Computed values

Crystal, Symmetry, Functional, Remark, Result
BeZnSi2As4, "I-4, no. 82", r²SCAN + spin-orbit coupling, -, "undoped Seebeck coefficient (a, 900 K) -64 μV/K; undoped Seebeck coefficient (c, 900 K) -76 μV/K"
BaAgAuSe2, "Cmme, no. 67", HSE06 + spin-orbit coupling, -, "undoped Seebeck coefficient (a, 600 K) 689 μV/K; undoped Seebeck coefficient (a, 900 K) 474 μV/K; undoped Seebeck coefficient (b, 600 K) -334 μV/K; undoped Seebeck coefficient (b, 900 K) -290 μV/K; undoped Seebeck coefficient (c, 600 K) -595 μV/K; undoped Seebeck coefficient (c, 900 K) -462 μV/K"
Hg2Ge2AsP3, C2, HSE06 + spin-orbit coupling, -, "undoped Seebeck coefficient (third, 300 K) -679 μV/K; undoped Seebeck coefficient (third, 600 K) -331 μV/K; undoped Seebeck coefficient (third, 900 K) -211 μV/K"
AgBiSnS3, "P2_1/m, no. 11", r²SCAN + spin-orbit coupling, "The undoped crystal's own electrons and holes change the coefficient by 10 μV/K or more up to 10¹⁸ per cm³ at 900 K, and the second set's often at heavier doping and lower temperature too. Those values hang on the gap, and on giving electrons and holes the same relaxation time. r2SCAN usually makes a gap too narrow. HSE06 gives these bands a gap of 1.23 eV", "undoped Seebeck coefficient (best conducting, 600 K) 193 μV/K; undoped Seebeck coefficient (best conducting, 900 K) 73 μV/K; undoped Seebeck coefficient (second, 600 K) -334 μV/K; undoped Seebeck coefficient (second, 900 K) -252 μV/K; undoped Seebeck coefficient (third, 900 K) -123 μV/K"
ordered HfSe1.5S1.5, "Pm, no. 6", r²SCAN + spin-orbit coupling, "The undoped crystal's own electrons and holes change the coefficient by 10 μV/K or more up to 10¹⁸ per cm³ at 600 K and up to 10¹⁹ at 900 K, and the second set's often at heavier doping and lower temperature too. Those values hang on the gap, and on giving electrons and holes the same relaxation time. r2SCAN usually makes a gap too narrow. HSE06 gives these bands a gap of 1.21 eV", "undoped Seebeck coefficient (best conducting, 600 K) -696 μV/K; undoped Seebeck coefficient (best conducting, 900 K) -527 μV/K; undoped Seebeck coefficient (second, 600 K) 640 μV/K; undoped Seebeck coefficient (second, 900 K) 405 μV/K; undoped Seebeck coefficient (third, 600 K) 90 μV/K; undoped Seebeck coefficient (third, 900 K) 101 μV/K"
chalcopyrite MgSnP2, -, r²SCAN + spin-orbit coupling, -, undoped Seebeck coefficient (900 K) -336 μV/K
Mg6Ge2Si, "Immm, no. 71", r²SCAN + spin-orbit coupling, "The undoped crystal's own electrons and holes change the coefficient by 10 μV/K or more up to 10¹⁹ per cm³ at 600 K and up to 10²⁰ at 900 K, and the second set's often at heavier doping and lower temperature too. Those values, of which some even have their sign reversed, hang on the gap, and on giving electrons and holes the same relaxation time. r2SCAN usually makes a gap too narrow. HSE06 gives these bands a gap of 0.47 eV", undoped Seebeck coefficient (300 K) -165 μV/K; undoped Seebeck coefficient (600 K) -66 μV/K; undoped Seebeck coefficient (900 K) -38 μV/K
CaBiO3, R3, HSE06 + spin-orbit coupling, -, "undoped Seebeck coefficient (a, 900 K) -517 μV/K; undoped Seebeck coefficient (c, 900 K) -174 μV/K"
Li2BaMg2Ge2, R-3m, r²SCAN + spin-orbit coupling, "The undoped crystal's own electrons and holes change the coefficient by 10 μV/K or more up to 10²⁰ per cm³ at 300 K, up to 10²⁰ at 600 K and up to 10²⁰ at 900 K, and the second set's often at heavier doping and lower temperature too. Those values, of which some even have their sign reversed, hang on the overlap, and on giving electrons and holes the same relaxation time. r2SCAN can close a real gap. HSE06 gives these bands no gap", "undoped Seebeck coefficient (a, 300 K) -4 μV/K; undoped Seebeck coefficient (a, 600 K) 2 μV/K; undoped Seebeck coefficient (a, 900 K) 4 μV/K; undoped Seebeck coefficient (c, 300 K) -91 μV/K; undoped Seebeck coefficient (c, 600 K) -114 μV/K; undoped Seebeck coefficient (c, 900 K) -124 μV/K"
BaMgSnSb2, "Cmc2_1, no. 36", HSE06 + spin-orbit coupling, -, "undoped Seebeck coefficient (c, 300 K) 7 μV/K; undoped Seebeck coefficient (c, 600 K) 11 μV/K; undoped Seebeck coefficient (c, 900 K) 13 μV/K"
Sr2Bi2O7, Imma, r²SCAN + spin-orbit coupling, "The undoped crystal's own electrons and holes change the coefficient by 10 μV/K or more up to 10¹⁸ per cm³ at 600 K and up to 10¹⁹ at 900 K, and the second set's often at heavier doping and lower temperature too. Those values, of which some even have their sign reversed, hang on the gap, and on giving electrons and holes the same relaxation time. r2SCAN usually makes a gap too narrow. HSE06 gives these bands a gap of 1.71 eV", "undoped Seebeck coefficient (a, 600 K) -685 μV/K; undoped Seebeck coefficient (a, 900 K) -469 μV/K; undoped Seebeck coefficient (b, 600 K) -579 μV/K; undoped Seebeck coefficient (b, 900 K) -412 μV/K; undoped Seebeck coefficient (c, 600 K) -436 μV/K; undoped Seebeck coefficient (c, 900 K) -317 μV/K"
BiScS3, "R3c, no. 161", r²SCAN + spin-orbit coupling, "The undoped crystal's own electrons and holes change the coefficient by 10 μV/K or more up to 10¹⁸ per cm³ at 900 K, and the second set's often at heavier doping and lower temperature too. Those values hang on the gap, and on giving electrons and holes the same relaxation time. r2SCAN usually makes a gap too narrow. HSE06 gives these bands a gap of 1.61 eV", undoped Seebeck coefficient (600 K) 108 μV/K; undoped Seebeck coefficient (900 K) 133 μV/K
BaMg5Si3, "Cmcm, no. 63", HSE06 + spin-orbit coupling, -, undoped Seebeck coefficient (300 K) 26 μV/K; undoped Seebeck coefficient (600 K) 3 μV/K; undoped Seebeck coefficient (900 K) -6 μV/K
Be2GeSiAs4, "I-4, no. 82", HSE06 + spin-orbit coupling, -, undoped Seebeck coefficient (600 K) 19 μV/K; undoped Seebeck coefficient (900 K) 76 μV/K
K3Ag3As2, "R-3m, no. 166", r²SCAN + spin-orbit coupling, -, undoped Seebeck coefficient (600 K) -642 μV/K; undoped Seebeck coefficient (900 K) -495 μV/K
Cu4TiTe4, "I-42m, no. 121", r²SCAN + spin-orbit coupling, "The undoped crystal's own electrons and holes change the coefficient by 10 μV/K or more up to 10¹⁹ per cm³ at 900 K, and the second set's often at heavier doping and lower temperature too. Those values hang on the gap, and on giving electrons and holes the same relaxation time. r2SCAN usually makes a gap too narrow. HSE06 gives these bands a gap of 1.47 eV", undoped Seebeck coefficient (600 K) 43 μV/K; undoped Seebeck coefficient (900 K) 97 μV/K
LaInPO, "R-3m, no. 166", r²SCAN + spin-orbit coupling, -, "undoped Seebeck coefficient (a, 900 K) -259 μV/K"
AuInO2, R-3m, r²SCAN + spin-orbit coupling, "The undoped crystal's own electrons and holes change the coefficient by 10 μV/K or more up to 10¹⁸ per cm³ at 300 K, up to 10²⁰ at 600 K and up to 10²⁰ at 900 K, and the second set's often at heavier doping and lower temperature too. Those values hang on the gap, and on giving electrons and holes the same relaxation time. r2SCAN usually makes a gap too narrow. HSE06 gives these bands a gap of 0.95 eV", "undoped Seebeck coefficient (a, 300 K) 126 μV/K; undoped Seebeck coefficient (a, 600 K) 87 μV/K; undoped Seebeck coefficient (a, 900 K) 68 μV/K; undoped Seebeck coefficient (c, 300 K) -285 μV/K; undoped Seebeck coefficient (c, 600 K) -196 μV/K; undoped Seebeck coefficient (c, 900 K) -171 μV/K"
BaPt4As6, "C2/c, no. 15", HSE06 + spin-orbit coupling, -, "undoped Seebeck coefficient (best conducting, 300 K) -650 μV/K; undoped Seebeck coefficient (best conducting, 600 K) -357 μV/K; undoped Seebeck coefficient (best conducting, 900 K) -264 μV/K"
BaPtO2, "Cmcm, no. 63", r²SCAN + spin-orbit coupling, "The undoped crystal's own electrons and holes change the coefficient by 10 μV/K or more up to 10¹⁸ per cm³ at 900 K, and the second set's often at heavier doping and lower temperature too. Those values hang on the gap, and on giving electrons and holes the same relaxation time. r2SCAN usually makes a gap too narrow. HSE06 gives these bands a gap of 1.85 eV", "undoped Seebeck coefficient (a, 600 K) -944 μV/K; undoped Seebeck coefficient (a, 900 K) -680 μV/K; undoped Seebeck coefficient (b, 600 K) -968 μV/K; undoped Seebeck coefficient (b, 900 K) -702 μV/K; undoped Seebeck coefficient (c, 600 K) 178 μV/K; undoped Seebeck coefficient (c, 900 K) 171 μV/K"
WSeS, P-6m2, HSE06 + spin-orbit coupling, -, undoped Seebeck coefficient (600 K) -217 μV/K; undoped Seebeck coefficient (900 K) -172 μV/K
C6H4Cu2N4S2, "P2_1/c, no. 14", r²SCAN + spin-orbit coupling, "The undoped crystal's own electrons and holes change the coefficient by 10 μV/K or more up to 10¹⁹ per cm³ at 900 K, and the second set's often at heavier doping and lower temperature too. Those values hang on the gap, and on giving electrons and holes the same relaxation time. r2SCAN usually makes a gap too narrow. HSE06 gives these bands a gap of 2.05 eV", "undoped Seebeck coefficient (best conducting, 600 K) 388 μV/K; undoped Seebeck coefficient (best conducting, 900 K) 347 μV/K; undoped Seebeck coefficient (second, 600 K) 924 μV/K; undoped Seebeck coefficient (second, 900 K) 667 μV/K"
Rb2TeSe2, "Cmc2_1, no. 36", HSE06 + spin-orbit coupling, -, "undoped Seebeck coefficient (a, 900 K) -670 μV/K; undoped Seebeck coefficient (b, 900 K) 848 μV/K; undoped Seebeck coefficient (c, 900 K) -535 μV/K"
B1 yttrium nitride, -, r²SCAN + spin-orbit coupling, "The undoped crystal's own electrons and holes change the coefficient by 10 μV/K or more up to 10¹⁸ per cm³ at 600 K and up to 10¹⁹ at 900 K, and the second set's often at heavier doping and lower temperature too. Those values, of which some even have their sign reversed, hang on the gap, and on giving electrons and holes the same relaxation time. r2SCAN usually makes a gap too narrow. HSE06 gives these bands a gap of 1.07 eV", undoped Seebeck coefficient (300 K) -477 μV/K; undoped Seebeck coefficient (600 K) -244 μV/K; undoped Seebeck coefficient (900 K) -163 μV/K